DFT results

When CdPH in Ama2, #40 is calculated with r²SCAN, the electron DOS effective mass is 0.19 m_e, the electron effective density of states (Nc) at 300 K is 2.1e+18 cm⁻³, the energy distance from the lowest conduction band to the next is 1.86 eV, the hole effective mass mh* is 0.33 m_e, the m*_DOS,h is 0.52 m_e and the effective valence band density of states (300 K) is 9.5e+18 cm⁻³.

When BaCaLaSbO6 in P-1, #2 is calculated with r²SCAN, the average partial charge on barium by Bader partitioning is 1.57 e, the average partial charge on calcium by Bader partitioning is 1.62 e, the average partial charge on lanthanum by Bader partitioning is 2.12 e, the average partial charge on antimony by Bader partitioning is 3.02 e and the average partial charge on oxygen by Bader partitioning is -1.39 e.

We ran HSE06 on Cd2Zn4S2TeSe3 in Cm, #8 and found that its CdZn2STe2–CdZn2SSe2 mixing energy (P3m1 endmembers as reference) is 5.138 meV per atom.

We ran r²SCAN with HSE06 band edges on a Li-on-Zn substitution in ZnSn2O5 in Cmcm, #63 and found that its zero-phonon line for electron capture in charge state 0 is 1.86 eV, its Franck–Condon shift for electron capture at charge 0 is 0.84 eV, its avg. phonon energy (e⁻ capture at q = 0) is 54 meV, its lower bound on the HR factor for electron capture at charge 0 is 15.6, its classical barrier for electron capture by multiphonon emission at a center of charge 0 is 0.31 eV and its emission peak energy for radiative electron capture in charge state 0 is 1.02 eV.

We ran r²SCAN on HfVSb in I4/mmm and found that its interband ε2 at 0.5 eV is 42, its interband ε2 at 0.75 eV is 41, its interband ε2 at 1 eV is 30, its interband ε2 at 1.25 eV is 26, its interband ε2 at 1.5 eV is 21 and its interband ε2 at 2 eV is 19.

We ran r²SCAN with HSE06 band edges on a S-site vacancy in La2Ti2O5S2 in I4/mmm, #139 (remark: further charges may be stable; By its imaginary polar vibration the perfect crystal would distort at 0 K, and these numbers are for the undistorted form) and found that its (2+/1+) thermodynamic transition level above the valence band edge is 2.07 eV, its (2+/1+) thermodynamic transition level below the conduction band edge is 0.00 eV, its (1+/0) thermodynamic transition level above the valence band edge is 2.07 eV and its donor ionization energy (1+/0) is 0.00 eV.

We ran r²SCAN+D3(BJ) on CoAsO4 in C2/m, #12 (at 6 GPa) and found that its calculated band gap is 1.93 eV.

We ran r²SCAN on Ba3Mg4In2 in C2/m, #12 and found that its Ba 5d PDOS at EF (states/eV/Ba atom) is 0.87, its In 5s PDOS at EF (states/eV/In atom) is 0.028 and its In 5p PDOS at EF (states/eV/In atom) is 1.34.

When C15H14INO in P21 is calculated with r²SCAN+rVV10, the cell volume per atom is 9.8 Å³/atom.

When CuMo2SbO8 in C2/c, #15 is calculated with r²SCAN, the hole effective mass at 3° from the c* axis is 6.1 m_e, the effective hole mass parallel to b is 6.5 m_e and the effective mass of holes at 3° to the a-axis is 11 m_e.

We ran r²SCAN on YScRu4 in F-43m, #216 and found that its Y 4d PDOS at EF (states/eV/Y atom) is 0.23, its Sc 3d PDOS at EF (states/eV/Sc atom) is 0.27 and its Ru 4d PDOS at EF (states/eV/Ru atom) is 1.06.

We ran r²SCAN on CaCoN in P42/mmc and found that its electron DOS effective mass is 2.2 m_e, its electron effective density of states (Nc) at 300 K is 8.1e+19 cm⁻³, its energy of the next same-spin conduction band above the lowest conduction band is 0.10 eV, its hole effective mass mh* is 0.12 m_e, its m*_DOS,h is 0.12 m_e and its effective valence band density of states (300 K) is 9.9e+17 cm⁻³.

We ran r²SCAN+U on Li4ZnFeO6 in C2, #5 and found that its valence-band separation Ev1 − Ev2 within the VBM spin channel is 0.06 eV.

When free carriers (electrons) in Bi2O2Se in I4/mmm, #139 is calculated with HSE06 with spin–orbit coupling, the Seebeck coefficient at 600 K and a carrier concentration of 1e+18 cm⁻³ is -394 μV/K, the Seebeck coefficient at 600 K and a carrier concentration of 1e+19 cm⁻³ is -207 μV/K and the Seebeck coefficient at 600 K and a carrier concentration of 1e+20 cm⁻³ is -96 μV/K.

When CuSnOS in P4/nmm, #129 is calculated with r²SCAN+rVV10 (remark: has imaginary modes), the most negative vibrational frequency of the lattice is -106 1/cm and the phonon cut-off frequency ν_max is 652 1/cm.

We ran PBEsol on Hf3VCo4 in P4/mmm and found that its polycrystalline longitudinal sound velocity is 4.370 km/s, its transverse elastic wave velocity in the polycrystal is 2.016 km/s and its θD from the mean sound velocity is 278.6 K.